Crystal  Space group  System  Method  Result
Tl4BiBr7  C2/m  -  r²SCAN+rVV10  Tl 6s electron count per atom (filled states) 1.9; VBM-referenced center of mass of the occupied Tl 6s partial DOS -3.64 eV; Tl 6p electron count per atom (filled states) 0.8; Bi 6s electron count per atom (filled states) 2.0; VBM-referenced center of mass of the occupied Bi 6s partial DOS -9.89 eV; Bi 6p electron count per atom (filled states) 2.0
Ba$_{3}$Nb$_{5}$O$_{15}$(110) surface  P4/mbm  top layer a half layer of Ba, then O  r2SCAN  directionally averaged tensile surface stress 0.0 N/m
CdB2O3F2  P31m  -  SCAN+rVV10  cell volume per atom 9.0 Å3/atom
Nb$_{4}$Zn$_{2}$C  Fd-3m  -  r2SCAN  imaginary part of the interband dielectric function at 0.5 eV 78; imaginary part of the interband dielectric function at 0.75 eV 41; imaginary part of the interband dielectric function at 1 eV 43; imaginary part of the interband dielectric function at 1.25 eV 37; imaginary part of the interband dielectric function at 1.5 eV 31; imaginary part of the interband dielectric function at 2 eV 26